Simulation summary

Task: estimate the HSE06 result for a random mixed crystal of YV$_{x}$Co$_{1-x}$O$_{3}$ (x = 0.75) [No. 62].
Answer: calculated band-gap energy 1.75 eV

Task: estimate the revM11 result for In$_{2}$S$_{3}$ (diindium trisulfide) [No. 166].
Answer: calculated band-gap energy 6.49 eV
When In2S3 (β, I41/amd) is measured, the band gap is 2.1 eV (indirect).

Q: What does HSE06@PBE give for Rb3Cl2Br [P-3m1]?
A: The calculated band-gap energy is 5.70 eV.

Task: estimate the HSE06 result for HfVO4 [C2/m].
Answer: calculated band-gap energy 3.02 eV